[TM] PuAl3 (#221): cell volume (Z = 1) = 73.74 Å³
[PET-OMat-S (machine-learned potential)] Zr5TaRu8Ga2 (#10): cell volume (Z = 1) = 261.9 Å³
[r2SCAN meta-GGA] ZrMo2O8 (#15): cell volume = 575.1 Å³, number of formula units Z = 4, volume per atom = 13.07 Å³
[DFT (PBE)] Ta2NbCo9 (#123): cell volume (Z = 1) = 144.5 Å³